* orthorhombic Nd2MoTe3O12 (#62): r2SCAN+rVV10 mean Bader atomic volume of neodymium 15.7 Å³, mean Bader atomic volume of molybdenum 10.4 Å³, mean Bader atomic volume of tellurium 17.0 Å³, mean Bader atomic volume of oxygen 14.3 Å³